First-principles data

Q: What does PET-MAD-S 1.6 (machine-learned potential) give for VW3 (space group Cmmm, orthorhombic)?
A: The conventional cell volume (8 atoms) is 123.0 Å³.

Task: estimate the r2SCAN+rVV10 result for SnPb5Se8 (space group C2/m, monoclinic).
Answer: conventional cell volume (Z = 2) 814.3 Å³

Q: What does r2SCAN meta-GGA give for YPt2B2C (space group I4/mmm, tetragonal)?
A: The conventional cell volume (Z = 2) is 154.2 Å³.

Q: What does LAK give for CsKHgSe2 (space group I-4m2)?
A: The conventional cell volume (Z = 2) is 359.3 Å³.

Q: What does r2SCAN meta-GGA give for KAcO (space group P4/nmm)?
A: The conventional cell volume is 263.8 Å³ and the number of atoms in the cell is 6.

Q: What does r2SCAN meta-GGA give for Fe4CoBe2Si (space group I4/mcm, tetragonal)?
A: The conventional cell volume (Z = 4) is 334.7 Å³.

Task: estimate the PET-MAD-S 1.6 (machine-learned potential) result for InGa5As6 (space group Cm).
Answer: conventional cell volume (24 atoms) 569.3 Å³

Q: What does r2SCAN+rVV10 give for Ag8In7HfTe8Se8 (space group C2, monoclinic)?
A: The conventional cell volume (Z = 2) is 1954 Å³.

Q: What does PET-OMat-S (machine-learned potential) give for Hf4AuN2S (space group P-6m2, hexagonal)?
A: The conventional cell volume (Z = 1) is 121.6 Å³.

Task: estimate the r2SCAN+rVV10 result for LaPdGa6 (space group P4/mmm, tetragonal).
Answer: conventional cell volume 149.8 Å³ and number of formula units Z 1

Q: What does r2SCAN meta-GGA give for RbKMg2Bi2 (space group P4mm, tetragonal)?
A: The conventional cell volume is 209.2 Å³ and the number of formula units Z is 1.

Task: estimate the r2SCAN+D4 result for PtTeCl (space group P21/c, monoclinic).
Answer: conventional cell volume 301.4 Å³, number of atoms in the cell 12 and volume per atom 25.12 Å³

Task: estimate the SevenNet-l3i5 (machine-learned potential) result for CdS (space group P3121, trigonal).
Answer: conventional cell volume 139.7 Å³ and number of formula units Z 3

Task: estimate the rVV10 result for C9H7P3 (space group P-1, triclinic).
Answer: conventional cell volume 492.0 Å³ and number of atoms in the cell 38

Q: What does r2SCAN meta-GGA give for Mn4Co3Al (space group R3m)?
A: The conventional cell volume (hexagonal axes, Z = 3) is 291.1 Å³.

Q: What does r2SCAN meta-GGA give for Ba3CaGeN4 (space group Pnna, orthorhombic)?
A: The conventional cell volume is 726.8 Å³ and the number of atoms in the cell is 36.

Q: What does r2SCAN meta-GGA give for KZr2Ir2Pt2AlAs2 (space group R-3m, rhombohedral)?
A: The conventional cell volume (hexagonal axes, 30 atoms) is 589.8 Å³.

Task: estimate the r2SCAN+U result for Cs16Li16Co7BO32 (space group P1, triclinic).
Answer: conventional cell volume (Z = 1) 1177 Å³

Q: What does r2SCAN meta-GGA give for NbNi (space group Fd-3m, cubic)?
A: The conventional cell volume (Z = 48) is 1367 Å³.

Task: estimate the r2SCAN meta-GGA result for HfRh6Zn5 (space group Cmmm).
Answer: conventional cell volume 333.1 Å³ and number of atoms in the cell 24

Q: What does DFT (PBEsol) give for BeMg2O3 (space group Imm2, orthorhombic)?
A: The conventional cell volume is 120.9 Å³ and the number of atoms in the cell is 12.

Q: What does r2SCAN+rVV10 give for Sb2Te2S (space group R-3m, rhombohedral)?
A: The conventional cell volume (hexagonal axes, 15 atoms) is 449.5 Å³.

Task: estimate the r2SCANh result for Mg4P2Po (space group Fd-3m, cubic).
Answer: conventional cell volume (56 atoms) 1415 Å³

Q: What does r2SCAN meta-GGA give for CaLi4P2 (space group R-3m, rhombohedral)?
A: The conventional cell volume (hexagonal axes) is 346.5 Å³ and the number of formula units Z is 3.

Task: estimate the DFT (PBEsol) result for 3R-AgScO2.
Answer: conventional cell volume (hexagonal axes, Z = 3) 162.1 Å³

Q: What does r2SCAN meta-GGA give for Ti3VC2Sb2 (space group P3m1)?
A: The conventional cell volume is 116.3 Å³ and the number of formula units Z is 1.

Q: What does PET-OMAD-S (machine-learned potential) give for MgSeO4 (space group I-4, tetragonal)?
A: The conventional cell volume is 224.6 Å³, the number of formula units Z is 2 and the volume per atom is 18.71 Å³.

Q: What does r2SCAN meta-GGA give for Cs2NaGa3F12 (space group R-3m, rhombohedral)?
A: The conventional cell volume (hexagonal axes) is 846.7 Å³, the number of atoms in the cell is 54 and the volume per atom is 15.68 Å³.

Task: estimate the PBE+D3(BJ) result for Al2SeS (space group P-6m2, hexagonal).
Answer: conventional cell volume 183.2 Å³ and number of formula units Z 2

Q: What does r2SCAN+rVV10 give for RhGa3P2 (space group P3m1)?
A: The conventional cell volume is 1439 Å³ and the number of atoms in the cell is 78.

Q: What does r2SCAN meta-GGA give for ordered Ba0.125Sr0.75Ca0.125 (space group Pm-3, cubic)?
A: The conventional cell volume is 448.6 Å³ and the number of atoms in the cell is 8.

Q: What does PET-OMat-S (machine-learned potential) give for ordered Si0.5Sn0.5 (space group P-6m2, hexagonal)?
A: The conventional cell volume is 111.7 Å³ and the number of atoms in the cell is 4.